Calculated properties

r2SCAN gives K4Ba4AsP3 [P-43m] a volume of the unit cell (12 atoms) of 453.0 Å³ and a volume per atom of 37.75 Å³.

optPBE-vdW predicts that BiSb3S4Te2 [Cm] has a unit-cell volume of 575.8 Å³, a number of atoms in the cell of 20 and a volume per atom of 28.79 Å³.

SevenNet-0 (machine-learned potential) gives Ni3Sn4 [R-3m] a conventional cell volume (hexagonal axes) of 394.6 Å³ and a number of formula units Z of 3.

r²SCAN+rVV10 gives BP [Fmm2] a unit-cell volume (8 atoms) of 133.2 Å³ and a volume per atom of 16.65 Å³.

PET-OMAD-S (machine-learned potential) gives Hf3NbCN3 [Amm2] a cell volume of 181.9 Å³ and a number of atoms in the cell of 16.

PET-OMat-S (machine-learned potential) gives MgHgGe2As4 [C2] a unit cell volume of 416.7 Å³, a number of formula units Z of 2 and a volume per atom of 26.04 Å³.

LAK gives TiW [P2_1/m] a volume of the unit cell (4 atoms) of 67.27 Å³.

SevenNet-l3i5 (machine-learned potential) gives Ba2SbAsO7 [Imma] a volume of the unit cell of 638.5 Å³ and a number of atoms in the cell of 44.

PET-OMat-S (machine-learned potential) predicts that InAl2P3 [P3m1] has a unit cell volume of 135.6 Å³ and a number of formula units Z of 1.

PBEsol predicts that HfZr3P4 [P-3m1] has a unit cell volume (16 atoms) of 287.7 Å³ and a volume per atom of 17.98 Å³.

PBE+D3(BJ) predicts that Al4B4P5N3 [Imm2] has a cell volume V of 448.2 Å³ and a number of formula units Z of 2.

PBEsol gives TlCuTiS3 [P2_1/m] a unit cell volume of 236.9 Å³, a number of atoms in the cell of 12 and a volume per atom of 19.74 Å³.

PBE gives YTaVB6 [P6mm] a cell volume V of 85.68 Å³ and a number of atoms in the cell of 9.

r2SCAN predicts that HfZrNiSi2 [C2/m] has a cell volume of 314.4 Å³ and a number of atoms in the cell of 20.

N12 gives MgLaAgAu [R3m] a cell volume (hexagonal axes) of 279.8 Å³, a number of atoms in the cell of 12 and a volume per atom of 23.32 Å³.

MACE-MPA-0 (machine-learned potential) predicts that Sn3HgSTe3 [R3m] has a volume of the conventional unit cell (hexagonal axes, 24 atoms) of 714.0 Å³.

r²SCAN+rVV10 gives Ta2CTe2 [P-3m1] a volume of the unit cell of 98.65 Å³ and a number of formula units Z of 1.

r2SCAN predicts that SnCd3S4 [Pm] has a unit-cell volume of 210.1 Å³, a number of atoms in the cell of 8 and a volume per atom of 26.26 Å³.

r2SCAN gives Fe7Ni [Fm-3m] (remark: not the ground state) a cell volume (Z = 4) of 380.8 Å³ and a volume per atom of 11.90 Å³.

HSE06 predicts that PdTl2Br6 [Fm-3m] has a unit cell volume (36 atoms) of 1136 Å³.

r2SCAN gives Sc2(SeO3)3·3H2O [R3c] a cell volume V (hexagonal axes) of 1684 Å³ and a number of atoms in the cell of 138.

r2SCAN gives NaLi2MoO4 [I-4] a volume of the conventional unit cell of 197.7 Å³ and a number of formula units Z of 2.

GFN1-xTB (tight binding) gives GaAl5P3As3 [P3m1] a conventional cell volume of 260.5 Å³, a number of atoms in the cell of 12 and a volume per atom of 21.71 Å³.

rigid-ion Morse (force field) predicts that alpha-quartz GeO2 [P3_121] has a unit cell volume (9 atoms) of 149.6 Å³.

r²SCAN+rVV10 predicts that chalcopyrite BeGeP2 has a unit cell volume (16 atoms) of 277.6 Å³ and a volume per atom of 17.35 Å³.

PBE gives VNbCN [P3m1] a cell volume V of 40.52 Å³, a number of formula units Z of 1 and a volume per atom of 10.13 Å³.

r2SCAN predicts that La2Al2O2Se3S [Pmc2_1] has a unit-cell volume of 393.0 Å³, a number of atoms in the cell of 20 and a volume per atom of 19.65 Å³.

r²SCANh predicts that CdAl31As31Po [R3m] has a unit cell volume (hexagonal axes) of 4445 Å³ and a number of formula units Z of 3.

r2SCAN predicts that Au4SiBi [Cmcm] has a unit cell volume (Z = 4) of 505.4 Å³ and a volume per atom of 21.06 Å³.

HSE06 gives Cu2CdSiTe2S2 [C2] a conventional cell volume of 376.5 Å³ and a number of formula units Z of 2.

BEEF-vdW gives LiBiZrF8 [I-4] a unit cell volume of 308.0 Å³ and a number of atoms in the cell of 22.

MS2 predicts that MgYPdAu [F-43m] has a cell volume V of 311.5 Å³ and a number of formula units Z of 4.